DFT results

TiTaFe2Ir2Al2 [P-4m2] | DFT (r2SCAN) | mean Bader basin volume V$_{Bader}$ of Ti 8.9 Å3 | mean Bader basin volume V$_{Bader}$ of Ta 12.5 Å3 | mean Bader basin volume V$_{Bader}$ of Fe 13.9 Å3 | mean Bader basin volume V$_{Bader}$ of Ir 24.9 Å3 | mean Bader basin volume V$_{Bader}$ of Al 5.6 Å3
La$_{3}$Fe$_{2}$Si$_{2}$N$_{3}$ [No. 139] | DFT (r2SCAN) | mean Bader basin volume V$_{Bader}$ of La 19.8 Å3 | mean Bader basin volume V$_{Bader}$ of Fe 13.6 Å3 | mean Bader basin volume V$_{Bader}$ of Si 13.7 Å3 | mean Bader basin volume V$_{Bader}$ of N 16.1 Å3
RhBi$_{4}$Te [No. 15] | r2SCAN+rVV10 | mean Bader basin volume V$_{Bader}$ of Rh 18.3 Å3 | mean Bader basin volume V$_{Bader}$ of Bi 29.9 Å3 | mean Bader basin volume V$_{Bader}$ of Te 36.4 Å3
olivine lithium cobalt arsenate | r2SCAN+U | mean Bader basin volume V$_{Bader}$ of Li 3.1 Å3 | mean Bader basin volume V$_{Bader}$ of Co 9.6 Å3 | mean Bader basin volume V$_{Bader}$ of As 7.6 Å3 | mean Bader basin volume V$_{Bader}$ of O 14.0 Å3
Sr$_{2}$LaYS$_{4}$ [No. 10] | r2SCAN+rVV10 | mean Bader basin volume V$_{Bader}$ of Sr 18.5 Å3 | mean Bader basin volume V$_{Bader}$ of La 22.2 Å3 | mean Bader basin volume V$_{Bader}$ of Y 16.0 Å3 | mean Bader basin volume V$_{Bader}$ of S 30.8 Å3
Cs3KTc2O8 [C2/m] | DFT (r2SCAN) | mean Bader basin volume V$_{Bader}$ of Cs 35.6 Å3 | mean Bader basin volume V$_{Bader}$ of K 18.9 Å3 | mean Bader basin volume V$_{Bader}$ of Tc 12.2 Å3 | mean Bader basin volume V$_{Bader}$ of O 18.9 Å3
Sr$_{3}$RhCmO$_{6}$ [No. 167] | DFT (r2SCAN) | mean Bader basin volume V$_{Bader}$ of Sr 16.2 Å3 | mean Bader basin volume V$_{Bader}$ of Rh 11.5 Å3 | Bader basin volume averaged over Cm sites 17.9 Å3 | mean Bader basin volume V$_{Bader}$ of O 13.6 Å3
ordered V$_{2}$In$_{0.5}$Al$_{0.5}$ [No. 123] | DFT (r2SCAN) | mean Bader basin volume V$_{Bader}$ of V 13.8 Å3 | mean Bader basin volume V$_{Bader}$ of In 21.4 Å3 | mean Bader basin volume V$_{Bader}$ of Al 14.8 Å3
KHAs$_{2}$O$_{6}$ [No. 14] | DFT (r2SCAN) | mean Bader basin volume V$_{Bader}$ of K 20.7 Å3 | mean Bader basin volume V$_{Bader}$ of H 1.6 Å3 | mean Bader basin volume V$_{Bader}$ of As 6.8 Å3 | mean Bader basin volume V$_{Bader}$ of O 15.9 Å3
SrRhPdBi$_{2}$ [No. 11] | r2SCAN+rVV10 | mean Bader basin volume V$_{Bader}$ of Sr 20.0 Å3 | mean Bader basin volume V$_{Bader}$ of Rh 23.8 Å3 | mean Bader basin volume V$_{Bader}$ of Pd 22.8 Å3 | mean Bader basin volume V$_{Bader}$ of Bi 27.7 Å3
Ba$_{2}$PdPt$_{3}$Zn$_{4}$ [No. 115] | DFT (r2SCAN) | mean Bader basin volume V$_{Bader}$ of Ba 24.2 Å3 | mean Bader basin volume V$_{Bader}$ of Pd 20.9 Å3 | mean Bader basin volume V$_{Bader}$ of Pt 26.5 Å3 | mean Bader basin volume V$_{Bader}$ of Zn 14.5 Å3
C10H8N2O4 [P21] | r2SCAN+rVV10 | mean Bader basin volume V$_{Bader}$ of C 9.0 Å3 | mean Bader basin volume V$_{Bader}$ of H 5.7 Å3 | mean Bader basin volume V$_{Bader}$ of O 16.9 Å3 | mean Bader basin volume V$_{Bader}$ of N 9.0 Å3
BaCoGa4 [Pmma] | DFT (r2SCAN) | mean Bader basin volume V$_{Bader}$ of Ba 27.3 Å3 | mean Bader basin volume V$_{Bader}$ of Co 15.0 Å3 | mean Bader basin volume V$_{Bader}$ of Ga 19.6 Å3
YbNi$_{2}$ [No. 227] | DFT (r2SCAN) | mean Bader basin volume V$_{Bader}$ of Yb 14.5 Å3 | mean Bader basin volume V$_{Bader}$ of Ni 14.7 Å3
Sc$_{5}$SiS$_{5}$ [No. 12] | DFT (r2SCAN) | mean Bader basin volume V$_{Bader}$ of Sc 10.6 Å3 | mean Bader basin volume V$_{Bader}$ of Si 28.1 Å3 | mean Bader basin volume V$_{Bader}$ of S 27.3 Å3
Pd$_{2}$Pt$_{6}$Cu [No. 187] | DFT (r2SCAN) | mean Bader basin volume V$_{Bader}$ of Pd 14.2 Å3 | mean Bader basin volume V$_{Bader}$ of Pt 16.0 Å3 | mean Bader basin volume V$_{Bader}$ of Cu 10.8 Å3